Simulation summary

hybrid DFT (HSE06) gives K2InCl5·H2O in Pnma a high-frequency dielectric constant ε$_∞$ of 2.55, an optical index n of 1.60, an optical birefringence of 0.042, a reflectivity below the band gap of 0.053 and an α$_e$ of 20.5 Å³ per formula unit.

DFT (r2SCAN) gives LiBaCuF$_6$ in P312 a volume per atom of 14.4 A^3/atom.